According to DFT-r2SCAN, Ti$_{6}$Ge$_{5}$ (titanium germanide) (space group Ibam) has a magnetic moment of 0.00 μB/formula unit.